crystal  symmetry  functional  result
antiperovskite tetramanganese nitride  Pm-3m  hybrid DFT (HSE06)  cell volume 67.60 Å³; number of formula units Z 1
PrPt  Pnma  revPBE+D3  cell volume 189.9 Å³; number of formula units Z 4; volume per atom 23.74 Å³